{"formula": "HfO2–Al2O3–La2O3 glass (82.4 mol% HfO2, 14.7 mol% Al2O3, 2.9 mol% La2O3)", "xc": "r2SCAN+rVV10", "remark": "a learned potential made the glass", "density [g/cm³]": 8.045, "Young's modulus [GPa]": 144.196, "mean coordination of the cations": 5.957, "mean bond length [Å]": 2.068, "formation energy [eV/atom]": -3.616}
{"formula": "CsCN5O2", "sg": "Cc", "xc": "HSE06", "density [g/cm³]": 2.554, "mean distance to the nearest neighbour [Å]": 1.495, "lattice constant a [Å]": 12.60, "lattice constant b [Å]": 5.551, "lattice constant c [Å]": 9.220, "β of the conventional cell [°]": 94.97}
{"formula": "ZrCo2Ag", "sg": "Fm-3m", "xc": "r2SCAN", "density [g/cm³]": 8.62, "energy above competing phases [meV/atom]": 255, "cohesive energy [eV/atom]": 4.43, "states at Fermi level [per eV per atom]": 0.44}
{"formula": "Sc3Bi2Se", "sg": "Fddd", "xc": "r2SCAN", "density [g/cm³]": 7.05, "energy above competing phases [meV/atom]": 47, "cohesive energy [eV/atom]": 4.32, "states at Fermi level [per eV per atom]": 0.44}
{"formula": "SrFe4Sb12", "sg": "Im-3", "xc": "r2SCAN", "density [g/cm³]": 7.50}
{"formula": "rhombohedral diantimony triselenide", "xc": "r2SCAN+D4", "density [g/cm³]": 5.83, "energy above competing phases [meV/atom]": 19, "experiment": "Sb2Se3 (Pnma): density 5.81 g/cm³ (300 K)"}
{"formula": "Sc3Te", "sg": "Cmcm", "xc": "r2SCAN", "density [g/cm³]": 4.59, "energy above competing phases [meV/atom]": 20, "cohesive energy [eV/atom]": 4.27, "states at Fermi level [per eV per atom]": 0.73}
{"formula": "CaAs2O6", "sg": "P-31m", "xc": "r2SCAN", "density [g/cm³]": 4.59, "energy above competing phases [meV/atom]": -73, "cohesive energy [eV/atom]": 4.70}
{"formula": "BaZn3Al2", "sg": "P6/mmm", "xc": "r2SCAN", "density [g/cm³]": 5.26, "energy above competing phases [meV/atom]": 112, "cohesive energy [eV/atom]": 2.43, "states at Fermi level [per eV per atom]": 0.30}
{"formula": "Y5BiP4", "sg": "I4/m", "xc": "r2SCAN+rVV10", "density [g/cm³]": 5.29, "energy above competing phases [meV/atom]": 67, "cohesive energy [eV/atom]": 5.52, "states at Fermi level [per eV per atom]": 0.09}
{"formula": "KScTe4", "sg": "P4/nbm", "xc": "PBEsol", "density [g/cm³]": 5.286, "mean distance to the nearest neighbour [Å]": 2.993, "lattice constant a [Å]": 6.577, "lattice constant c [Å]": 8.633, "mean distance from the Sc site to its 8 nearest neighbours [Å]": 3.030}
{"formula": "W2TeSeS2", "sg": "Cm", "xc": "r2SCAN+rVV10", "density [g/cm³]": 8.51, "energy above competing phases [meV/atom]": 25, "cohesive energy [eV/atom]": 5.31}
{"formula": "cadmium dichloride (CdCl2)", "sg": "Pnnm", "xc": "r2SCAN+rVV10", "density [g/cm³]": 4.17, "cohesive energy [eV/atom]": 2.73, "experiment": "CdCl2 (C19, R-3m): density 4.047 g/cm³; CdCl2 (CdCl2 type, R-3m): cohesive energy 178.2 kcal/mol"}
{"formula": "potassium chlorite (KClO2)", "sg": "Cmcm", "xc": "r2SCAN", "density [g/cm³]": 2.48, "energy above competing phases [meV/atom]": 362, "cohesive energy [eV/atom]": 2.73}
{"formula": "GaSn3Sb4", "sg": "Pm-3m", "xc": "r2SCAN", "density [g/cm³]": 6.83, "energy above competing phases [meV/atom]": 129, "cohesive energy [eV/atom]": 2.79, "states at Fermi level [per eV per atom]": 0.48}
{"formula": "Cs2Rb2CaIn2As4", "sg": "Pccm", "xc": "r2SCAN+rVV10", "density [g/cm³]": 4.22, "cohesive energy [eV/atom]": 2.80}
{"formula": "HgGa4Sb4Te", "sg": "R3m", "xc": "r2SCAN+rVV10", "density [g/cm³]": 6.15, "energy above competing phases [meV/atom]": 15, "cohesive energy [eV/atom]": 2.85}
{"formula": "La4BiSbO4", "sg": "Cmmm", "xc": "r2SCAN", "density [g/cm³]": 6.761, "mean distance to the nearest neighbour [Å]": 2.634, "lattice constant a [Å]": 5.749, "lattice constant b [Å]": 14.12, "lattice constant c [Å]": 5.749, "mean distance from Bi to its 20 nearest neighbours [Å]": 3.918}
{"formula": "Fe3ZnSb12", "sg": "R-3", "xc": "r2SCAN", "density [g/cm³]": 7.00}
{"formula": "Ga2B", "sg": "I4/mmm", "xc": "r2SCAN", "density [g/cm³]": 5.41, "energy above competing phases [meV/atom]": 273, "cohesive energy [eV/atom]": 3.68, "states at Fermi level [per eV per atom]": 0.31}
{"formula": "RbPrO2", "sg": "R-3m", "xc": "r2SCAN", "density [g/cm³]": 5.56, "energy above competing phases [meV/atom]": -106}
{"formula": "Ti3AlC2", "sg": "P63/mmc", "xc": "r2SCAN", "density [g/cm³]": 4.25, "energy above competing phases [meV/atom]": -9, "cohesive energy [eV/atom]": 6.36, "states at Fermi level [per eV per atom]": 0.28, "experiment": "density 4.2 g/cm³ (312 MAX phase)"}
{"formula": "NiFeVO4", "sg": "Imma", "xc": "r2SCAN+U", "density [g/cm³]": 5.19}
{"formula": "VP2O7", "sg": "C2/c", "xc": "r2SCAN+U", "density [g/cm³]": 3.09, "energy above competing phases [meV/atom]": 20}
{"formula": "ScInS3", "sg": "Fddd", "xc": "r2SCAN+rVV10", "density [g/cm³]": 3.86, "energy above competing phases [meV/atom]": 61, "cohesive energy [eV/atom]": 4.65}
{"formula": "Ruddlesden-Popper Ba2ZrO4", "sg": "I4/mmm", "xc": "r2SCAN", "density [g/cm³]": 6.02, "energy above competing phases [meV/atom]": -9, "cohesive energy [eV/atom]": 6.40}
{"formula": "Nb2Cu", "sg": "I4/mcm", "xc": "r2SCAN", "density [g/cm³]": 8.624, "mean distance to the nearest neighbour [Å]": 2.588, "lattice constant a [Å]": 6.302, "lattice constant c [Å]": 4.836, "mean distance from Cu to its 10 nearest neighbours [Å]": 2.622}
{"formula": "KNa3C4N4", "sg": "Pm", "xc": "r2SCAN", "density [g/cm³]": 1.009, "mean distance to the nearest neighbour [Å]": 1.615, "lattice constant a [Å]": 7.942, "lattice constant b [Å]": 4.395, "lattice constant c [Å]": 10.04, "β of the conventional cell [°]": 94.90}
{"formula": "Li13Sn5", "sg": "P-3m1", "xc": "r2SCAN+rVV10", "density [g/cm³]": 3.54, "energy above competing phases [meV/atom]": -2, "cohesive energy [eV/atom]": 2.58, "states at Fermi level [per eV per atom]": 0.17, "experiment": "density 3.46 g/cm³"}
{"formula": "uranic oxide (UO3)", "sg": "Pnma", "xc": "r2SCAN", "density [g/cm³]": 6.55, "energy above competing phases [meV/atom]": -80, "cohesive energy [eV/atom]": 6.73, "experiment": "UO3 (orthorhombic): density 7.29 g/cm³ (printed as relative density)"}
{"formula": "germanium(II) sulfide (GeS)", "sg": "Cmc2_1", "xc": "rev-vdW-DF2", "density [g/cm³]": 4.130, "mean distance to the nearest neighbour [Å]": 2.440, "lattice constant a [Å]": 3.728, "lattice constant b [Å]": 10.74, "lattice constant c [Å]": 4.206, "mean distance from the Ge site to its 3 nearest neighbours [Å]": 2.467, "experiment": "GeS (amorphous): density 3.31 g/cm³"}
{"formula": "Al2O3–GeO2–SiO2–B2O3 glass (56.1 mol% Al2O3, 22.8 mol% GeO2, 14.6 mol% SiO2, 6.5 mol% B2O3)", "xc": "r2SCAN+rVV10", "remark": "a learned potential made the glass", "density [g/cm³]": 3.26}